1. tetragonal TiGeSb (113) surface in P4/nmm: r2SCAN meta-GGA γ_surf 1.12 J m-2
2. tetragonal NaCo₂Te₂ in I4/mmm: r2SCAN meta-GGA ΔEf -0.25 eV atom⁻¹
3. rhombohedral NaTaO₂ in R3m, temperature: 300: r2SCAN meta-GGA four-phonon scattering rate of heat-carrying phonons normalized to their total rate at room temperature (Boltzmann equation, r2SCAN functional) 6 %, cutoff MFP giving half of the total lattice thermal conductivity at room temperature by the BTE with the r2SCAN meta-GGA 64.7 nm
4. orthorhombic WRe₂B in Pnma: r2SCAN meta-GGA crystal density 18.63 g/cm^3, cohesive energy 7.55 eV atom⁻¹, density of states at the Fermi level 0.46 per eV per atom
5. germanium-II: r2SCAN meta-GGA crystal density 6.46 g/cm^3, cohesive energy 3.52 eV atom⁻¹, density of states at the Fermi level 0.356 per eV per atom; vs expt.: Ge (Fd-3m): cohesive energy = 377 kJ/mol, or 3.91 eV per atom (atomisation enthalpy); Ge (diamond, Fd-3m): density = 5.3267 g/cm³ (300 K)
6. orthorhombic ScGa₂N₃ in Imm2: r2SCAN meta-GGA calculated band-gap energy 2.85 eV
7. cubic europium hexaboride in Pm3̄m: r2SCAN meta-GGA (remark: the magnetic order is undecided) largest site-resolved magnetic moment 6.73 Bohr magnetons, saturation magnetization 1.11 T, magnitude of the spin polarization at the Fermi level 85 %, lowest energy among non-FM spin configurations, referenced to FM 4 meV per magnetic atom; vs expt.: saturation magnetisation = 1.1 T (low temperature)
8. cubic LiPdGa₂ in Fm3̄m, constrained to the LiPdAl₂ lattice: DFT (PBEsol) mean distance to the closest neighbouring atom 2.619 Å, Ga-site bond length averaged over the 8 nearest neighbours 2.619 Å